{"formula": "WC-type zirconium monotelluride", "xc": "r²SCAN", "unit cell volume (Z = 1) [Å³]": 48.52, "volume per atom [Å³]": 24.26}
{"formula": "intermetallic La12Ni5Sn2", "sg": "Imm2", "xc": "r²SCAN", "cell volume (Z = 2) [Å³]": 1114}
{"formula": "magnesium dibromide (MgBr2)", "sg": "R-3m", "xc": "rev-vdW-DF2", "conventional cell volume (hexagonal axes, 9 atoms) [Å³]": 239.4}
{"formula": "intermetallic Li4Pb", "sg": "I4/m", "xc": "r2SCAN+rVV10", "unit cell volume [Å³]": 186.6, "number of formula units Z": 2}